When Ba2AuTe3 [Cmcm] is calculated with r2SCAN+rVV10, the absorption of a small sphere in water (400 to 700 nm) is 5.0 μm²/μm³ and the absorption of a small sphere in water (700 to 1350 nm) is 12 μm²/μm³.
We ran r2SCAN + spin-orbit coupling on HfCo4Zn8 [I4/mmm] and found that its orbital moments (spins along c, Co) is 0.073 μB and its orbital moments (spins along a, Co) is 0.072 μB.
We ran r2SCAN+U on Ba3Fe2Ta6O21(20-1) surface [C2/c] and found that its surface ionization energy is 6.39 eV.
We ran DFT (r2SCAN) on ErNi4As2(210) surface [P42/mnm] (without spin polarization) and found that its work function is 3.79 eV.